formula & space group & method & density of states at the Fermi energy [per eV per atom] \\
\hline
Co5 Ru1 & Amm2, orthorhombic & r²SCAN & 0.80 \\
Ga6 Rh1 Sr2 & P-3m1, trigonal & r²SCAN & 0.40 \\
Al1 Ga1 La1 Pt2 & I-4m2, tetragonal & r²SCAN & 0.61 \\
Ca1 Ni5 Sn3 & Cmcm, orthorhombic & r²SCAN & 0.58 \\
V3Si2 & P4/mbm & r²SCAN & 0.59 \\
Ni3 Pt1 Sc2 Si4 & P-4m2, tetragonal & r²SCAN & 0.37 \\
As3 La8 Pd1 Te4 & R-3m, rhombohedral & r2SCAN+rVV10 & 0.48 \\
B24 La1 Y3 & Cmmm, orthorhombic & r²SCAN & 0.10 \\
La1 Sc1 Si4 & Pbam, orthorhombic & r²SCAN & 0.34 \\
Ca2Ir3AgGe4 & P-4m2 & r²SCAN & 0.54 \\
In5 Ru6 Ta1 & Cmmm, orthorhombic & r²SCAN & 0.60 \\
Al2 N1 Ta3 & P4132, cubic & r²SCAN & 0.26 \\
Ba3 La2 Pu1 Te6 & C2/m, monoclinic & r2SCAN+rVV10 & 0.52 \\
Nb3 Zn8 Zr1 & P3m1, trigonal & r²SCAN & 0.47 \\
Sr3PaO6 & R-3 & r²SCAN & 0.44 \\
Al1 Fe2 Ge1 & P4/mmm, tetragonal & r²SCAN & 0.65 \\
La4RuPd & C2/c & r²SCAN & 0.90 \\
Bi1 O6 Pd3 & Cmmm, orthorhombic & r²SCAN & 0.24 \\
Ho3 In5 & Cmcm, orthorhombic & r²SCAN & 0.45 \\
Ga1 La1 Pt1 Zn2 & Imm2, orthorhombic & r²SCAN & 0.64 \\
Gd1 In2 Rh1 & Cmcm, orthorhombic & r²SCAN & 0.49 \\
Ca3Cu6Zn2 & Im-3m & r²SCAN & 0.47 \\
Ba6 O1 Sb3 & Cmc21, orthorhombic & r2SCAN+rVV10 & 0.25 \\
LaAu2Al3 & P6/mmm & r²SCAN & 0.28 \\